Compound; Space group; System; Theory; Remark; Result
h-BN; -; Be–Mg defect pair (Be_B–Mg_B); PBE0; "the host may rearrange around Be_B–Mg_B(+1); Be_B–Mg_B(0) has rearranged away from the named sites"; charge-state transition level (0/+1) referenced to the VBM 0.67 eV
orthorhombic BaSi2; Pnma; N on Si's site, site 4c at 0.2 0.25 0.47; r²SCAN with HSE06 band edges; further charges may be stable; "charge-state transition level (-1/+1) referenced to the VBM 1.12 eV; charge-state transition level (-1/+1) under the CBM 0.16 eV"
Si2(CN2)N2; Aea2; B on Si's site; HSE06 hybrid DFT; further charges may be stable; "charge-state transition level (0/+1) referenced to the VBM 0.06 eV; charge-state transition level (0/+1) under the CBM 5.73 eV; charge-state transition level (-1/0) referenced to the VBM 1.07 eV; charge-state transition level (-1/0) under the CBM 4.72 eV"
Sr2VN3; C2/c, monoclinic; substitutional Si impurity at the vanadium site; HSE06 hybrid DFT; further charges may be stable; "charge-state transition level (-1/0) referenced to the VBM 0.55 eV; charge-state transition level (-1/0) under the CBM 1.99 eV"
Bi2W2O9; Pbcn; interstitial H; DD-RSH-CAM; further charges may be stable; "charge-state transition level (-1/+1) referenced to the VBM 3.48 eV; charge-state transition level (-1/+1) under the CBM 0.70 eV"
Mg2Zn3SeS4; I-4m2; Li on Zn's site, site 4e at 0 0 0.41; r²SCAN with HSE06 band edges; -; "charge-state transition level (-1/0) referenced to the VBM 0.59 eV; charge-state transition level (-1/0) under the CBM 2.94 eV"
eulytine-type Bi4Ge3O12; -; substitutional Sn impurity at the Bi site; HSE06 hybrid DFT; -; "charge-state transition level (0/+1) referenced to the VBM 2.24 eV; charge-state transition level (0/+1) under the CBM 2.72 eV; charge-state transition level (-1/0) referenced to the VBM 2.37 eV; charge-state transition level (-1/0) under the CBM 2.59 eV"
LiAsSe2; Cc; As on Li's site; r²SCAN with HSE06 band edges; further charges may be stable; "charge-state transition level (+1/+2) referenced to the VBM 1.20 eV; charge-state transition level (+1/+2) under the CBM 0.09 eV; charge-state transition level (0/+1) under the CBM 0.02 eV"
alpha-Al2O3; R-3c; F on O's site next to La on Al's site; HSE06 hybrid DFT; some electrons of F_O–La_Al(-2) may be the host's own; "charge-state transition level (-2/-1) referenced to the VBM 7.44 eV; charge-state transition level (-2/-1) under the CBM 0.67 eV"
AgBiP2S6; P-1, triclinic; substitutional N impurity at the S site, 2i Wyckoff site with reduced coordinates (0.32, 0.3, 0.03); r²SCAN+rVV10 with HSE06 band edges; further charges may be stable; "charge-state transition level (-1/0) referenced to the VBM 0.17 eV; charge-state transition level (-1/0) under the CBM 1.74 eV"
tetragonal BiOCl; P4/nmm; Se on Cl's site; HSE06 hybrid DFT; further charges may be stable; "charge-state transition level (+1/+3) referenced to the VBM 0.79 eV; charge-state transition level (+1/+3) under the CBM 2.79 eV; charge-state transition level (-1/+1) referenced to the VBM 1.43 eV; charge-state transition level (-1/+1) under the CBM 2.15 eV"
Li2O2; P-62m; interstitial H; r²SCAN with HSE06 band edges; further charges may be stable; "charge-state transition level (-1/0) referenced to the VBM 1.55 eV; charge-state transition level (-1/0) under the CBM 2.68 eV"
cubic BaZrO3; -; substitutional Cl impurity at the O site; r²SCAN with HSE06 band edges; further charges may be stable; "charge-state transition level (0/+1) referenced to the VBM 4.69 eV; charge-state transition level (0/+1) under the CBM 0.00 eV"
MgCd2ZnTe4; I-4; Li on Mg's site; HSE06 hybrid DFT; further charges may be stable; "charge-state transition level (-1/+1) referenced to the VBM 0.14 eV; charge-state transition level (-1/+1) under the CBM 2.01 eV"
wurtzite ZnO; P63mc; Cl on O's site next to a vacancy of Zn; r2SCAN meta-GGA; -; "charge-state transition level (0/+1) referenced to the VBM -0.13 eV; charge-state transition level (-1/0) referenced to the VBM 0.27 eV"
CdZnTe2; P-4m2, tetragonal; Te on the Zn site; r²SCAN+rVV10 with HSE06 band edges; further charges may be stable; "charge-state transition level (+1/+2) referenced to the VBM 0.05 eV; charge-state transition level (+1/+2) under the CBM 1.77 eV; charge-state transition level (0/+1) referenced to the VBM 0.42 eV; charge-state transition level (0/+1) under the CBM 1.40 eV; charge-state transition level (-2/0) referenced to the VBM 1.22 eV; charge-state transition level (-2/0) under the CBM 0.59 eV"
zincblende AlAs; F-43m, cubic; Si–H defect pair (Si_Al–H_i); r2SCAN meta-GGA; -; charge-state transition level (0/+2) referenced to the VBM 0.30 eV
petedunnite (CaZnSi2O6); -; Ca-site vacancy; r²SCAN with HSE06 band edges; further charges may be stable; "charge-state transition level (-2/-1) referenced to the VBM 1.86 eV; charge-state transition level (-2/-1) under the CBM 4.31 eV"
CaGa2O4; Pna2_1, orthorhombic; O-site vacancy, position 4a, x/a = 0.09, y/b = 0.13, z/c = 0.52; HSE06 hybrid DFT; further charges may be stable; "charge-state transition level (0/+2) referenced to the VBM 3.05 eV; charge-state transition level (0/+2) under the CBM 1.82 eV"
Cu2ZnSiTeS3; Cm, monoclinic; substitutional Ni impurity at the Zn site; DD-RSH-CAM; -; "charge-state transition level (-1/0) referenced to the VBM 1.96 eV; charge-state transition level (-1/0) under the CBM 0.20 eV"
AgCuIn2S4; I-42m, tetragonal; substitutional Ho impurity at the Ag site; HSE06 hybrid DFT; "further charges may be stable; 4f levels left out"; "charge-state transition level (+1/+2) referenced to the VBM 1.02 eV; charge-state transition level (+1/+2) under the CBM 0.06 eV; charge-state transition level (0/+1) referenced to the VBM 1.07 eV; charge-state transition level (0/+1) under the CBM 0.01 eV"
zincblende HgS; -; H interstitial; HSE06 hybrid DFT; -; "charge-state transition level (0/+1) referenced to the VBM 0.39 eV; charge-state transition level (0/+1) under the CBM 0.00 eV"
Zn3BeSe4; P-43m, cubic; substitutional Li impurity at the Zn site; HSE06 hybrid DFT; further charges may be stable; "charge-state transition level (-1/0) referenced to the VBM 0.15 eV; charge-state transition level (-1/0) under the CBM 2.84 eV"
TiNb3O6; R-3, rhombohedral; substitutional Cl impurity at the O site, Wyck. 18f, x/a = 0.08, y/b = 0.24, z/c = 0.17; r²SCAN with HSE06 band edges; -; charge-state transition level (0/+1) referenced to the VBM 1.26 eV